DFT results

intermetallic CuAg2Zn6 (space group C2/c) by r2SCAN meta-GGA => plasma frequency ωp 6.24 eV, rms Fermi velocity ⟨v_F²⟩^(1/2) 10.3 ×10⁵ m/s, λ × ρ0 13.7 ×10⁻¹⁶ Ω m², minimum plasma frequency 5.74 eV, largest principal value of ωp 6.85 eV, ρ0λ along the best axis 12.1 ×10⁻¹⁶ Ω m²
cubic CaF2, +2.25% shear strain between [110] and [001] by SevenNet-l3i5 (machine-learned potential) => lowest Γ-point phonon frequency excluding acoustic modes (imaginary reported as negative) 206.2 cm⁻¹